According to r2SCAN meta-GGA, Mn<sub>5</sub>Ta<sub>2</sub>O<sub>12</sub> (R-3, rhombohedral) has a volumetric mass density of 6.65 g cm⁻³ and an atomization energy per atom of 5.91 eV per atom.
According to r2SCAN meta-GGA, LiTaSe<sub>2</sub> (R3m, rhombohedral) has a volumetric mass density of 7.95 g cm⁻³ and an atomization energy per atom of 4.78 eV per atom.
According to r2SCAN+rVV10, WO<sub>2</sub>F (P4/mmm, tetragonal) has a volumetric mass density of 6.81 g cm⁻³, an E<sub>hull</sub> (compound itself excluded from the hull) of 114 meV atom⁻¹, an atomization energy per atom of 6.09 eV per atom and an electronic density of states at the Fermi level N(E<sub>F</sub>) of 0.33 per eV per atom.
At the r2SCAN meta-GGA level, Co<sub>3</sub>W<sub>4</sub>N<sub>8</sub> (P6<sub>3</sub>/mmc, hexagonal) shows a volumetric mass density of 11.35 g cm⁻³, an E<sub>hull</sub> (compound itself excluded from the hull) of 55 meV atom⁻¹, an atomization energy per atom of 5.95 eV per atom and an electronic density of states at the Fermi level N(E<sub>F</sub>) of 0.38 per eV per atom.
According to r2SCAN meta-GGA, Li<sub>2</sub>NiSi (P4/nmm, tetragonal) has a volumetric mass density of 3.45 g cm⁻³, an E<sub>hull</sub> (compound itself excluded from the hull) of 4 meV atom⁻¹, an atomization energy per atom of 3.49 eV per atom and an electronic density of states at the Fermi level N(E<sub>F</sub>) of 0.37 per eV per atom.
According to r2SCAN meta-GGA, Rb<sub>3</sub>AgSe (Pnma, orthorhombic) has a volumetric mass density of 2.96 g cm⁻³, an E<sub>hull</sub> (compound itself excluded from the hull) of 145 meV atom⁻¹ and an atomization energy per atom of 2.14 eV per atom.
According to r2SCAN meta-GGA, Li<sub>3</sub>N (lithium nitride) (P-3c1, trigonal) has a volumetric mass density of 1.71 g cm⁻³ and an atomization energy per atom of 2.82 eV per atom. Measurements on Li3N (phase not stated) find a density of 1.27 g/cm³ (hexagonal).
According to DFT (PBE), RuSbS (F-43m, cubic) has a volumetric mass density of 6.37 g cm⁻³, an E<sub>hull</sub> (compound itself excluded from the hull) of 194 meV atom⁻¹, an atomization energy per atom of 4.42 eV per atom and an electronic density of states at the Fermi level N(E<sub>F</sub>) of 0.63 per eV per atom. Measurements on RuSbS (arsenopyrite type, P21/c) find a density of 7.76 g/cm³ (298 K, X-ray density).
According to r2SCAN+U, MnPt3O6 (Cmmm) has a volumetric mass density of 10.69 g cm⁻³ and an E<sub>hull</sub> (compound itself excluded from the hull) of -25 meV atom⁻¹.
According to r2SCAN+rVV10, CsNaBe<sub>2</sub>Cl<sub>6</sub> (P1, triclinic) has a volumetric mass density of 2.50 g cm⁻³, an E<sub>hull</sub> (compound itself excluded from the hull) of 24 meV atom⁻¹ and an atomization energy per atom of 3.70 eV per atom.
At the r2SCAN meta-GGA level, Co<sub>2</sub>NiGa (I4/mmm, tetragonal) shows a volumetric mass density of 8.93 g cm⁻³ and an E<sub>hull</sub> (compound itself excluded from the hull) of 94 meV atom⁻¹.
At the r2SCAN+rVV10 level, Cs<sub>2</sub>Pd<sub>3</sub>Se<sub>4</sub> (Fmmm, orthorhombic) shows a volumetric mass density of 5.89 g cm⁻³, an E<sub>hull</sub> (compound itself excluded from the hull) of -77 meV atom⁻¹ and an atomization energy per atom of 3.71 eV per atom.
According to r2SCAN+rVV10, K<sub>2</sub>Au (I4/mmm, tetragonal) has a volumetric mass density of 3.67 g cm⁻³, an E<sub>hull</sub> (compound itself excluded from the hull) of 38 meV atom⁻¹, an atomization energy per atom of 2.04 eV per atom and an electronic density of states at the Fermi level N(E<sub>F</sub>) of 0.58 per eV per atom.
According to r2SCAN meta-GGA, La<sub>3</sub>Ti<sub>2</sub>O<sub>7</sub> (I4/mmm, tetragonal) has a volumetric mass density of 6.56 g cm⁻³, an E<sub>hull</sub> (compound itself excluded from the hull) of 73 meV atom⁻¹, an atomization energy per atom of 6.82 eV per atom and an electronic density of states at the Fermi level N(E<sub>F</sub>) of 0.32 per eV per atom.
According to r2SCAN+rVV10, AgBiP<sub>2</sub>S<sub>6</sub> (P-1, triclinic) has a volumetric mass density of 4.33 g cm⁻³, an E<sub>hull</sub> (compound itself excluded from the hull) of -26 meV atom⁻¹ and an atomization energy per atom of 3.48 eV per atom.
At the r2SCAN meta-GGA level, La2Be4O7 (P312) shows a volumetric mass density of 4.71 g cm⁻³, an E<sub>hull</sub> (compound itself excluded from the hull) of 102 meV atom⁻¹ and an atomization energy per atom of 6.45 eV per atom.
At the r2SCAN meta-GGA level, ZnRhF<sub>7</sub> (Imma, orthorhombic) shows a volumetric mass density of 3.82 g cm⁻³, an E<sub>hull</sub> (compound itself excluded from the hull) of -6 meV atom⁻¹ and an atomization energy per atom of 3.35 eV per atom.
According to r2SCAN+U+rVV10, Sr2MnGaO5 (Ima2) has a volumetric mass density of 5.31 g cm⁻³ and an E<sub>hull</sub> (compound itself excluded from the hull) of -13 meV atom⁻¹.
According to DFT (PBE), Sc2B3C5 (Amm2) has a volumetric mass density of 3.35 g cm⁻³, an atomization energy per atom of 7.06 eV per atom and an electronic density of states at the Fermi level N(E<sub>F</sub>) of 0.20 per eV per atom.
At the DFT (PBE) level, CuScSe<sub>2</sub> (P3m1, trigonal) shows a volumetric mass density of 5.19 g cm⁻³, an E<sub>hull</sub> (compound itself excluded from the hull) of 16 meV atom⁻¹ and an atomization energy per atom of 4.32 eV per atom. When CuScSe2 (trigonal, P-3) is measured, the density is 5.39 g/cm³ (X-ray).
According to r2SCAN+rVV10, Ni2Se2BrCl (Pmm2) has a volumetric mass density of 5.38 g cm⁻³, an E<sub>hull</sub> (compound itself excluded from the hull) of 109 meV atom⁻¹, an atomization energy per atom of 3.52 eV per atom and an electronic density of states at the Fermi level N(E<sub>F</sub>) of 0.35 per eV per atom.
At the r2SCAN meta-GGA level, ZnCN<sub>2</sub> (zinc cyanamide) (Cmc2<sub>1</sub>, orthorhombic) shows a volumetric mass density of 3.34 g cm⁻³ and an E<sub>hull</sub> (compound itself excluded from the hull) of 14 meV atom⁻¹.
According to r2SCAN meta-GGA, CdMn<sub>3</sub>Te<sub>4</sub> (I-42m, tetragonal) has a volumetric mass density of 5.05 g cm⁻³ and an atomization energy per atom of 3.06 eV per atom.
At the r2SCAN+rVV10 level, K<sub>2</sub>MgSnI<sub>6</sub> (R3, rhombohedral) shows a volumetric mass density of 4.02 g cm⁻³, an E<sub>hull</sub> (compound itself excluded from the hull) of 51 meV atom⁻¹ and an atomization energy per atom of 2.74 eV per atom.
According to r2SCAN meta-GGA, Mn<sub>3</sub>GeC (Pm-3m, cubic) has a volumetric mass density of 6.48 g cm⁻³, an E<sub>hull</sub> (compound itself excluded from the hull) of 43 meV atom⁻¹, an atomization energy per atom of 4.33 eV per atom and an electronic density of states at the Fermi level N(E<sub>F</sub>) of 0.67 per eV per atom.
According to DFT (PBE), Lu3O4Cl (R-3m) has a volumetric mass density of 8.41 g cm⁻³, an E<sub>hull</sub> (compound itself excluded from the hull) of 93 meV atom⁻¹ and an atomization energy per atom of 6.56 eV per atom.
At the r2SCAN+rVV10 level, LiCuNiF<sub>6</sub> (R-3, rhombohedral) shows a volumetric mass density of 4.27 g cm⁻³ and an atomization energy per atom of 4.02 eV per atom.
According to DFT (PBEsol), Sr2CdZn3 (P-6m2) has a volumetric mass density of 5.32 g cm⁻³ and an electronic density of states at the Fermi level N(E<sub>F</sub>) of 0.72 per eV per atom.
According to r2SCAN meta-GGA, Cs2Na2IrO4 (C2/m) has a volumetric mass density of 5.73 g cm⁻³ and an atomization energy per atom of 3.84 eV per atom.
At the DFT (PBE) level, LaYbO<sub>2</sub> (R-3m, rhombohedral) shows a volumetric mass density of 9.23 g cm⁻³, an E<sub>hull</sub> (compound itself excluded from the hull) of 27 meV atom⁻¹, an atomization energy per atom of 5.86 eV per atom and an electronic density of states at the Fermi level N(E<sub>F</sub>) of 0.53 per eV per atom.
According to r2SCAN meta-GGA, Th<sub>5</sub>Ir<sub>2</sub>In<sub>4</sub> (Pbam, orthorhombic) has a volumetric mass density of 11.45 g cm⁻³, an atomization energy per atom of 5.56 eV per atom and an electronic density of states at the Fermi level N(E<sub>F</sub>) of 0.575 per eV per atom.
At the r2SCAN meta-GGA level, Lu<sub>2</sub>CuSi<sub>3</sub> (Imm2, orthorhombic) shows a volumetric mass density of 7.84 g cm⁻³, an E<sub>hull</sub> (compound itself excluded from the hull) of 25 meV atom⁻¹, an atomization energy per atom of 5.10 eV per atom and an electronic density of states at the Fermi level N(E<sub>F</sub>) of 0.26 per eV per atom.